Calculated properties

With r2SCAN, we obtain for Al(SO4)F (C2/c) an α_e of 2.17, a polaron binding energy for electrons of 200 meV, an electron polaron effective mass of 0.82 m_0, a hole Fröhlich coupling constant of 5.58 and an average energy of the polar longitudinal-optic modes of 90 meV.

Calculations on Ca3ZnON2 (P4/mmm) with r2SCAN yield an α_e of 2.21, a polaron binding energy for electrons of 132 meV, an electron polaron effective mass of 1.8 m_0, a hole Fröhlich coupling constant of 1.93, a h⁺ polaron binding energy of 115 meV and a h⁺ polaron eff. mass of 1.4 m_0.

Calculations on CaAlTaO5 (C2/c) with r2SCAN yield an α_e of 3.78, a polaron binding energy for electrons of 274 meV, a hole Fröhlich coupling constant of 5.71 and an average energy of the polar longitudinal-optic modes of 68 meV.

With r2SCAN, we obtain for Ba3In2(PO4)4 (P21/c) an α_e of 3.27, a polaron binding energy for electrons of 153 meV, an electron polaron effective mass of 1.0 m_0, a hole Fröhlich coupling constant of 13.1 and an average energy of the polar longitudinal-optic modes of 45 meV.

Calculations on α-TeO2 with r2SCAN yield an α_e of 2.52, a polaron binding energy for electrons of 151 meV, an electron polaron effective mass of 1.8 m_0, a hole Fröhlich coupling constant of 3.85, a h⁺ polaron binding energy of 237 meV and a h⁺ polaron eff. mass of 6.7 m_0.

Calculations on K2B6H6 (Fm-3m) with r2SCAN yield an α_e of 4.05, a polaron binding energy for electrons of 104 meV, an electron polaron effective mass of 2.8 m_0 and an average energy of the polar longitudinal-optic modes of 24 meV.

Calculations on InSe (Pnnm) with r2SCAN+rVV10 and r2SCAN yield an α_e of 0.496, a polaron binding energy for electrons of 11 meV, an electron polaron effective mass of 0.22 m_0, a hole Fröhlich coupling constant of 0.569, a h⁺ polaron binding energy of 13 meV and a h⁺ polaron eff. mass of 0.37 m_0.

Calculations on Ba2SeO5 (I4mm) with r2SCAN yield an α_e of 3.40, a polaron binding energy for electrons of 144 meV, an electron polaron effective mass of 1.4 m_0, a hole Fröhlich coupling constant of 9.20 and an average energy of the polar longitudinal-optic modes of 40 meV.

With r2SCAN, we obtain for B4CO4 (I-4) an α_e of 1.07, a polaron binding energy for electrons of 150 meV, an electron polaron effective mass of 0.67 m_0, a hole Fröhlich coupling constant of 2.56 and an average energy of the polar longitudinal-optic modes of 138 meV.

Calculations on β-Zn2V2O7 (C2/m) with r2SCAN yield an α_e of 4.48, a polaron binding energy for electrons of 213 meV, an electron polaron effective mass of 5.4 m_0 and an average energy of the polar longitudinal-optic modes of 45 meV.

Calculations on Ba2ScGaO5 (Imma) with r2SCAN yield an α_e of 2.35, a polaron binding energy for electrons of 149 meV, an electron polaron effective mass of 0.94 m_0, a hole Fröhlich coupling constant of 3.88, a h⁺ polaron binding energy of 248 meV and an average energy of the polar longitudinal-optic modes of 61 meV.

Calculations on Cu3PSe3S (Cm) with r2SCAN yield an α_e of 0.131, a polaron binding energy for electrons of 3.9 meV, an electron polaron effective mass of 0.39 m_0, a hole Fröhlich coupling constant of 0.155, a h⁺ polaron binding energy of 4.5 meV and an average energy of the polar longitudinal-optic modes of 29 meV.

Calculations on KScMo2O8 (P-3m1) with r2SCAN yield an α_e of 3.70, a polaron binding energy for electrons of 239 meV, an electron polaron effective mass of 3.6 m_0 and an average energy of the polar longitudinal-optic modes of 61 meV.

With r2SCAN, we obtain for Ba(AsF6)F (P-1) an α_e of 7.10, a hole Fröhlich coupling constant of 21.0 and an average energy of the polar longitudinal-optic modes of 31 meV.

Calculations on Bi2O2(C4O4) (C2/m) with r2SCAN+rVV10 and r2SCAN yield an α_e of 4.76, a polaron binding energy for electrons of 266 meV, a hole Fröhlich coupling constant of 2.48, a h⁺ polaron binding energy of 135 meV, a h⁺ polaron eff. mass of 1.4 m_0 and an average energy of the polar longitudinal-optic modes of 53 meV.

With r2SCAN, we obtain for LiBiF6 (R-3) an α_e of 4.94, a polaron binding energy for electrons of 261 meV, an electron polaron effective mass of 4.9 m_0 and an average energy of the polar longitudinal-optic modes of 49 meV.

With r2SCAN+rVV10 and r2SCAN, we obtain for Sr2ZnSbP (Cmc21) an α_e of 0.993, a polaron binding energy for electrons of 25 meV, an electron polaron effective mass of 0.68 m_0, a hole Fröhlich coupling constant of 0.691, a h⁺ polaron binding energy of 17 meV and a h⁺ polaron eff. mass of 0.26 m_0.

Calculations on AgCoO2 (P63/mmc) with r2SCAN+U yield an α_e of 0.362, a polaron binding energy for electrons of 18 meV, an electron polaron effective mass of 0.72 m_0 and an average energy of the polar longitudinal-optic modes of 50 meV.

Calculations on omeiite (OsAs2) (Pnnm) with r2SCAN yield an α_e of 0.437, a polaron binding energy for electrons of 14 meV, an electron polaron effective mass of 0.93 m_0, a hole Fröhlich coupling constant of 0.482, a h⁺ polaron binding energy of 15 meV and a h⁺ polaron eff. mass of 1.1 m_0.

Calculations on Mg(HSeO3)2 (P21/c) with r2SCAN yield an α_e of 3.50, a polaron binding energy for electrons of 259 meV, an electron polaron effective mass of 4.4 m_0, a hole Fröhlich coupling constant of 7.22 and an average energy of the polar longitudinal-optic modes of 70 meV.

With r2SCAN, we obtain for Ba2PbB6O12 (R-3c) an α_e of 5.94, a hole Fröhlich coupling constant of 7.53 and an average energy of the polar longitudinal-optic modes of 43 meV.

Calculations on BiN2F3 (P21/m) with r2SCAN+rVV10 and r2SCAN yield an α_e of 7.69, a hole Fröhlich coupling constant of 10.1 and an average energy of the polar longitudinal-optic modes of 40 meV.

Calculations on Rb3SmP2S8 (P21) with r2SCAN+rVV10 and r2SCAN yield an α_e of 3.16, a polaron binding energy for electrons of 69 meV, an electron polaron effective mass of 1.7 m_0, a hole Fröhlich coupling constant of 4.68, a h⁺ polaron binding energy of 104 meV and an average energy of the polar longitudinal-optic modes of 21 meV.

Calculations on Ca3Al3SbSi2O14 (P321) with r2SCAN yield an α_e of 3.36, a polaron binding energy for electrons of 183 meV, an electron polaron effective mass of 1.1 m_0, a hole Fröhlich coupling constant of 10.7 and an average energy of the polar longitudinal-optic modes of 52 meV.

With r2SCAN, we obtain for Mg2TiO4 (Pbam) an α_e of 7.54, a hole Fröhlich coupling constant of 3.84, a h⁺ polaron binding energy of 265 meV, a h⁺ polaron eff. mass of 3.2 m_0 and an average energy of the polar longitudinal-optic modes of 66 meV.

Calculations on Na2TiF6 (P321) with r2SCAN yield an α_e of 26.5 and an average energy of the polar longitudinal-optic modes of 49 meV.

Calculations on CaSn2O5 (Cmcm) with r2SCAN yield an α_e of 1.28, a polaron binding energy for electrons of 91 meV, an electron polaron effective mass of 0.38 m_0, a hole Fröhlich coupling constant of 4.98, a h⁺ polaron binding energy of 378 meV and an average energy of the polar longitudinal-optic modes of 70 meV.

With r2SCAN, we obtain for Li5SbO5 (C2/m) an α_e of 2.38, a polaron binding energy for electrons of 191 meV, an electron polaron effective mass of 0.89 m_0, a hole Fröhlich coupling constant of 4.55, a h⁺ polaron binding energy of 378 meV and an average energy of the polar longitudinal-optic modes of 77 meV.

Calculations on PbZr3O8 (I-42m) with r2SCAN yield an α_e of 2.65, a polaron binding energy for electrons of 155 meV, an electron polaron effective mass of 1.6 m_0 and an average energy of the polar longitudinal-optic modes of 56 meV.

Calculations on Cs2Sn(NH2)6 (P-3) with r2SCAN+rVV10 and r2SCAN yield an α_e of 2.11, a polaron binding energy for electrons of 78 meV, an electron polaron effective mass of 0.56 m_0, a hole Fröhlich coupling constant of 5.99 and an average energy of the polar longitudinal-optic modes of 36 meV.

Calculations on Zn(NH3)CO3 (Pna21) with r2SCAN+rVV10 and r2SCAN yield an α_e of 2.81, a polaron binding energy for electrons of 148 meV, an electron polaron effective mass of 1.1 m_0, a hole Fröhlich coupling constant of 7.13 and an average energy of the polar longitudinal-optic modes of 51 meV.

With r2SCAN, we obtain for CaLa2S4 (I-42d) an α_e of 1.71, a polaron binding energy for electrons of 63 meV, an electron polaron effective mass of 0.98 m_0, a hole Fröhlich coupling constant of 1.96, a h⁺ polaron binding energy of 72 meV and a h⁺ polaron eff. mass of 1.3 m_0.